First-principles data

SrCa5Se6 (C2/m), holes
functional: r²SCAN + spin-orbit coupling
thermoelectric power at 900 K and a carrier density of 1e+18 cm⁻³: 643 μV/K
thermoelectric power at 900 K and a carrier density of 1e+19 cm⁻³: 445 μV/K
thermoelectric power at 900 K and a carrier density of 1e+20 cm⁻³: 254 μV/K
thermoelectric power at 900 K and a carrier density of 1e+21 cm⁻³: 105 μV/K

rhombohedral K$_3$MnCrO$_8$ (R3m, #160), holes in the valence band
functional: HSE06 + spin-orbit coupling
thermoelectric power at 900 K and a carrier density of 1e+18 cm⁻³: 831 μV/K
thermoelectric power at 900 K and a carrier density of 1e+19 cm⁻³: 632 μV/K
thermoelectric power at 900 K and a carrier density of 1e+20 cm⁻³: 434 μV/K
thermoelectric power at 900 K and a carrier density of 1e+21 cm⁻³: 242 μV/K

orthorhombic strontium metaborate (SrB$_2$O$_4$) (Pbcn, #60), holes in the valence band
functional: r²SCAN + spin-orbit coupling
thermoelectric power at 900 K and a carrier density of 1e+18 cm⁻³: 824 μV/K
thermoelectric power at 900 K and a carrier density of 1e+19 cm⁻³: 626 μV/K
thermoelectric power at 900 K and a carrier density of 1e+20 cm⁻³: 427 μV/K
thermoelectric power at 900 K and a carrier density of 1e+21 cm⁻³: 231 μV/K

triclinic LaBN$_2$ (P$\bar{1}$, #2), negative charge carriers (e⁻)
functional: r²SCAN + spin-orbit coupling
thermoelectric power at 900 K and a carrier density of 1e+18 cm⁻³: -719 μV/K
thermoelectric power at 900 K and a carrier density of 1e+19 cm⁻³: -521 μV/K
thermoelectric power at 900 K and a carrier density of 1e+20 cm⁻³: -323 μV/K
thermoelectric power at 900 K and a carrier density of 1e+21 cm⁻³: -130 μV/K

trigonal Pb$_3$Mg$_3$(TeO$_6$)(PO$_4$)$_2$ (P321, #150), negative charge carriers (e⁻)
functional: HSE06 + spin-orbit coupling
thermoelectric power at 900 K and a carrier density of 1e+18 cm⁻³: -568 μV/K
thermoelectric power at 900 K and a carrier density of 1e+19 cm⁻³: -371 μV/K
thermoelectric power at 900 K and a carrier density of 1e+20 cm⁻³: -184 μV/K
thermoelectric power at 900 K and a carrier density of 1e+21 cm⁻³: -40 μV/K

BiSc3S6 (P21/m), electrons
functional: r²SCAN + spin-orbit coupling
thermoelectric power at 900 K and a carrier density of 1e+18 cm⁻³: -708 μV/K
thermoelectric power at 900 K and a carrier density of 1e+19 cm⁻³: -511 μV/K
thermoelectric power at 900 K and a carrier density of 1e+20 cm⁻³: -314 μV/K
thermoelectric power at 900 K and a carrier density of 1e+21 cm⁻³: -126 μV/K

elpasolite CLYC, holes in the valence band
functional: r²SCAN + spin-orbit coupling
thermoelectric power at 900 K and a carrier density of 1e+18 cm⁻³: 830 μV/K
thermoelectric power at 900 K and a carrier density of 1e+19 cm⁻³: 631 μV/K
thermoelectric power at 900 K and a carrier density of 1e+20 cm⁻³: 433 μV/K
thermoelectric power at 900 K and a carrier density of 1e+21 cm⁻³: 235 μV/K

tetragonal NaCuTe (P4/nmm, #129), holes in the valence band
functional: r²SCAN + spin-orbit coupling
thermoelectric power at 900 K and a carrier density of 1e+18 cm⁻³: 650 μV/K
thermoelectric power at 900 K and a carrier density of 1e+19 cm⁻³: 461 μV/K
thermoelectric power at 900 K and a carrier density of 1e+20 cm⁻³: 276 μV/K
thermoelectric power at 900 K and a carrier density of 1e+21 cm⁻³: 127 μV/K

orthorhombic ordered Ba$_{1.5}$Sr$_{0.5}$Ge (Ibam, #72), holes in the valence band
functional: r²SCAN + spin-orbit coupling
remark: The undoped crystal's own electrons and holes change the coefficient by 10 μV/K or more up to 10¹⁹ per cm³ at 300 K, up to 10¹⁹ at 600 K and up to 10²⁰ at 900 K, and the second set's often at heavier doping and lower temperature too. Those values, of which some even have their sign reversed, hang on the gap, and on giving electrons and holes the same relaxation time. r2SCAN usually makes a gap too narrow. HSE06 gives these bands a gap of 0.24 eV
thermoelectric power at 900 K and a carrier density of 1e+18 cm⁻³: -13 μV/K
thermoelectric power at 900 K and a carrier density of 1e+19 cm⁻³: 27 μV/K
thermoelectric power at 900 K and a carrier density of 1e+20 cm⁻³: 182 μV/K
thermoelectric power at 900 K and a carrier density of 1e+21 cm⁻³: 72 μV/K

orthorhombic Ca$_2$BN$_2$Cl (Pnma, #62), negative charge carriers (e⁻)
functional: HSE06 + spin-orbit coupling
thermoelectric power at 900 K and a carrier density of 1e+18 cm⁻³: -534 μV/K
thermoelectric power at 900 K and a carrier density of 1e+19 cm⁻³: -337 μV/K
thermoelectric power at 900 K and a carrier density of 1e+20 cm⁻³: -158 μV/K

hexagonal molybdenum dinitride (MoN$_2$) (P6$_3$/mmc, #194), holes in the valence band
functional: r²SCAN + spin-orbit coupling
remark: The undoped crystal's own electrons and holes change the coefficient by 10 μV/K or more up to 10¹⁸ per cm³ at 900 K, and the second set's often at heavier doping and lower temperature too. Those values hang on the gap, and on giving electrons and holes the same relaxation time. r2SCAN usually makes a gap too narrow. HSE06 gives these bands a gap of 1.50 eV
thermoelectric power at 900 K and a carrier density of 1e+18 cm⁻³: 624 μV/K
thermoelectric power at 900 K and a carrier density of 1e+19 cm⁻³: 464 μV/K
thermoelectric power at 900 K and a carrier density of 1e+20 cm⁻³: 273 μV/K
thermoelectric power at 900 K and a carrier density of 1e+21 cm⁻³: 115 μV/K

orthorhombic cesium tetrafluoroborate (CsBF$_4$) (Pnma, #62), negative charge carriers (e⁻)
functional: r²SCAN + spin-orbit coupling
thermoelectric power at 900 K and a carrier density of 1e+18 cm⁻³: -560 μV/K
thermoelectric power at 900 K and a carrier density of 1e+19 cm⁻³: -363 μV/K
thermoelectric power at 900 K and a carrier density of 1e+20 cm⁻³: -177 μV/K

orthorhombic Rb$_2$O$_2$H$_2$SeCl$_4$ (Cmc2$_1$, #36), negative charge carriers (e⁻)
functional: HSE06 + spin-orbit coupling
thermoelectric power at 900 K and a carrier density of 1e+18 cm⁻³: -736 μV/K
thermoelectric power at 900 K and a carrier density of 1e+19 cm⁻³: -538 μV/K
thermoelectric power at 900 K and a carrier density of 1e+20 cm⁻³: -340 μV/K
thermoelectric power at 900 K and a carrier density of 1e+21 cm⁻³: -140 μV/K

CoAs2 (P21/c), electrons
functional: r²SCAN + spin-orbit coupling
remark: The undoped crystal's own electrons and holes change the coefficient by 10 μV/K or more up to 10¹⁸ per cm³ at 300 K, up to 10²⁰ at 600 K and up to 10²⁰ at 900 K, and the second set's often at heavier doping and lower temperature too. Those values hang on the gap, and on giving electrons and holes the same relaxation time. r2SCAN usually makes a gap too narrow. HSE06 gives these bands a gap of 0.28 eV
thermoelectric power at 900 K and a carrier density of 1e+18 cm⁻³: -36 μV/K
thermoelectric power at 900 K and a carrier density of 1e+19 cm⁻³: -51 μV/K
thermoelectric power at 900 K and a carrier density of 1e+20 cm⁻³: -183 μV/K
thermoelectric power at 900 K and a carrier density of 1e+21 cm⁻³: -198 μV/K

orthorhombic Ca$_3$AsN (Pnma, #62), holes in the valence band
functional: HSE06 + spin-orbit coupling
thermoelectric power at 900 K and a carrier density of 1e+18 cm⁻³: 617 μV/K
thermoelectric power at 900 K and a carrier density of 1e+19 cm⁻³: 420 μV/K
thermoelectric power at 900 K and a carrier density of 1e+20 cm⁻³: 236 μV/K
thermoelectric power at 900 K and a carrier density of 1e+21 cm⁻³: 94 μV/K

trigonal Cs$_2$PdC$_2$ (P$\bar{3}$m1, #164), holes in the valence band
functional: r²SCAN + spin-orbit coupling
thermoelectric power at 900 K and a carrier density of 1e+18 cm⁻³: 788 μV/K
thermoelectric power at 900 K and a carrier density of 1e+19 cm⁻³: 589 μV/K
thermoelectric power at 900 K and a carrier density of 1e+20 cm⁻³: 391 μV/K
thermoelectric power at 900 K and a carrier density of 1e+21 cm⁻³: 193 μV/K

tetragonal Cu$_2$InBS$_4$ (I$\bar{4}$, #82), negative charge carriers (e⁻)
functional: r²SCAN + spin-orbit coupling
thermoelectric power at 900 K and a carrier density of 1e+18 cm⁻³: -474 μV/K
thermoelectric power at 900 K and a carrier density of 1e+19 cm⁻³: -283 μV/K
thermoelectric power at 900 K and a carrier density of 1e+20 cm⁻³: -139 μV/K

orthorhombic cuprous oxide (Cu$_2$O) (Imma, #74), holes in the valence band
functional: HSE06 + spin-orbit coupling
thermoelectric power at 900 K and a carrier density of 1e+18 cm⁻³: -153 μV/K
thermoelectric power at 900 K and a carrier density of 1e+19 cm⁻³: 566 μV/K
thermoelectric power at 900 K and a carrier density of 1e+20 cm⁻³: 415 μV/K
thermoelectric power at 900 K and a carrier density of 1e+21 cm⁻³: 230 μV/K

rhombohedral ZnIn$_4$P$_4$S (R3m, #160), holes in the valence band
functional: HSE06 + spin-orbit coupling
thermoelectric power at 900 K and a carrier density of 1e+18 cm⁻³: 617 μV/K
thermoelectric power at 900 K and a carrier density of 1e+19 cm⁻³: 420 μV/K
thermoelectric power at 900 K and a carrier density of 1e+20 cm⁻³: 228 μV/K
thermoelectric power at 900 K and a carrier density of 1e+21 cm⁻³: 82 μV/K

triclinic ZnIn$_2$Se$_3$S (P1, #1), holes in the valence band
functional: r²SCAN + spin-orbit coupling
thermoelectric power at 900 K and a carrier density of 1e+18 cm⁻³: 704 μV/K
thermoelectric power at 900 K and a carrier density of 1e+19 cm⁻³: 506 μV/K
thermoelectric power at 900 K and a carrier density of 1e+20 cm⁻³: 314 μV/K
thermoelectric power at 900 K and a carrier density of 1e+21 cm⁻³: 149 μV/K

PbS3 (P21/m), holes
functional: HSE06 + spin-orbit coupling
thermoelectric power at 900 K and a carrier density of 1e+18 cm⁻³: 151 μV/K
thermoelectric power at 900 K and a carrier density of 1e+19 cm⁻³: 332 μV/K
thermoelectric power at 900 K and a carrier density of 1e+20 cm⁻³: 172 μV/K
thermoelectric power at 900 K and a carrier density of 1e+21 cm⁻³: 76 μV/K

monoclinic strontium orthogermanate (Sr$_2$GeO$_4$) (P2$_1$/c, #14), holes in the valence band
functional: HSE06 + spin-orbit coupling
remark: The holes are so heavy that they may hop rather than move in bands, which the calculation assumes
thermoelectric power at 900 K and a carrier density of 1e+18 cm⁻³: 837 μV/K
thermoelectric power at 900 K and a carrier density of 1e+19 cm⁻³: 639 μV/K
thermoelectric power at 900 K and a carrier density of 1e+20 cm⁻³: 440 μV/K
thermoelectric power at 900 K and a carrier density of 1e+21 cm⁻³: 242 μV/K

monoclinic indium(III) bromide (InBr$_3$) (C2/m, #12), holes in the valence band
functional: r²SCAN + spin-orbit coupling
thermoelectric power at 900 K and a carrier density of 1e+18 cm⁻³: 825 μV/K
thermoelectric power at 900 K and a carrier density of 1e+19 cm⁻³: 626 μV/K
thermoelectric power at 900 K and a carrier density of 1e+20 cm⁻³: 428 μV/K
thermoelectric power at 900 K and a carrier density of 1e+21 cm⁻³: 230 μV/K

monoclinic K$_2$Mg(CO$_3$)$_2$·4H$_2$O (P2$_1$/c, #14), holes in the valence band
functional: HSE06 + spin-orbit coupling
remark: The holes are so heavy that they may hop rather than move in bands, which the calculation assumes
thermoelectric power at 900 K and a carrier density of 1e+18 cm⁻³: 856 μV/K
thermoelectric power at 900 K and a carrier density of 1e+19 cm⁻³: 657 μV/K
thermoelectric power at 900 K and a carrier density of 1e+20 cm⁻³: 458 μV/K
thermoelectric power at 900 K and a carrier density of 1e+21 cm⁻³: 256 μV/K

tetragonal Ba$_3$Sc$_2$S$_6$ (I4/mmm, #139), holes in the valence band
functional: HSE06 + spin-orbit coupling
thermoelectric power at 900 K and a carrier density of 1e+18 cm⁻³: 601 μV/K
thermoelectric power at 900 K and a carrier density of 1e+19 cm⁻³: 403 μV/K
thermoelectric power at 900 K and a carrier density of 1e+20 cm⁻³: 213 μV/K
thermoelectric power at 900 K and a carrier density of 1e+21 cm⁻³: 85 μV/K

spinel cadmium thioaluminate (Fd$\bar{3}$m, #227), negative charge carriers (e⁻)
functional: r²SCAN + spin-orbit coupling
thermoelectric power at 900 K and a carrier density of 1e+18 cm⁻³: -647 μV/K
thermoelectric power at 900 K and a carrier density of 1e+19 cm⁻³: -450 μV/K
thermoelectric power at 900 K and a carrier density of 1e+20 cm⁻³: -258 μV/K
thermoelectric power at 900 K and a carrier density of 1e+21 cm⁻³: -101 μV/K

rhombohedral ScInS$_2$ (R3m, #160), holes in the valence band
functional: r²SCAN + spin-orbit coupling
remark: The undoped crystal's own electrons and holes change the coefficient by 10 μV/K or more up to 10¹⁸ per cm³ at 600 K and up to 10¹⁹ at 900 K, and the second set's often at heavier doping and lower temperature too. Those values hang on the gap, and on giving electrons and holes the same relaxation time. r2SCAN usually makes a gap too narrow. HSE06 gives these bands a gap of 0.88 eV
thermoelectric power at 900 K and a carrier density of 1e+18 cm⁻³: 78 μV/K
thermoelectric power at 900 K and a carrier density of 1e+19 cm⁻³: 256 μV/K
thermoelectric power at 900 K and a carrier density of 1e+20 cm⁻³: 152 μV/K

orthorhombic strontium orthosilicate (Sr$_2$SiO$_4$) (Fddd, #70), negative charge carriers (e⁻)
functional: HSE06 + spin-orbit coupling
thermoelectric power at 900 K and a carrier density of 1e+18 cm⁻³: -529 μV/K
thermoelectric power at 900 K and a carrier density of 1e+19 cm⁻³: -332 μV/K
thermoelectric power at 900 K and a carrier density of 1e+20 cm⁻³: -151 μV/K

Hg3BeTe4 (P-43m), holes
functional: r²SCAN + spin-orbit coupling
remark: The undoped crystal's own electrons and holes change the coefficient by 10 μV/K or more up to 10¹⁹ per cm³ at 600 K and up to 10¹⁹ at 900 K, and the second set's often at heavier doping and lower temperature too. Those values, of which some even have their sign reversed, hang on the gap, and on giving electrons and holes the same relaxation time. r2SCAN usually makes a gap too narrow. HSE06 gives these bands a gap of 0.63 eV
thermoelectric power at 900 K and a carrier density of 1e+18 cm⁻³: -111 μV/K
thermoelectric power at 900 K and a carrier density of 1e+19 cm⁻³: 204 μV/K
thermoelectric power at 900 K and a carrier density of 1e+20 cm⁻³: 251 μV/K
thermoelectric power at 900 K and a carrier density of 1e+21 cm⁻³: 106 μV/K

tetragonal Hg$_2$CdZnS$_4$ (I$\bar{4}$2m, #121), holes in the valence band
functional: HSE06 + spin-orbit coupling
thermoelectric power at 900 K and a carrier density of 1e+18 cm⁻³: 719 μV/K
thermoelectric power at 900 K and a carrier density of 1e+19 cm⁻³: 522 μV/K
thermoelectric power at 900 K and a carrier density of 1e+20 cm⁻³: 327 μV/K
thermoelectric power at 900 K and a carrier density of 1e+21 cm⁻³: 152 μV/K

SrZr4(AsO4)6 (R-3), holes
functional: r²SCAN + spin-orbit coupling
remark: The holes are so heavy that they may hop rather than move in bands, which the calculation assumes
thermoelectric power at 900 K and a carrier density of 1e+18 cm⁻³: 861 μV/K
thermoelectric power at 900 K and a carrier density of 1e+19 cm⁻³: 663 μV/K
thermoelectric power at 900 K and a carrier density of 1e+20 cm⁻³: 464 μV/K
thermoelectric power at 900 K and a carrier density of 1e+21 cm⁻³: 267 μV/K

MgCd2ZnSe4 (I-4), holes
functional: HSE06 + spin-orbit coupling
thermoelectric power at 900 K and a carrier density of 1e+18 cm⁻³: 691 μV/K
thermoelectric power at 900 K and a carrier density of 1e+19 cm⁻³: 493 μV/K
thermoelectric power at 900 K and a carrier density of 1e+20 cm⁻³: 300 μV/K
thermoelectric power at 900 K and a carrier density of 1e+21 cm⁻³: 137 μV/K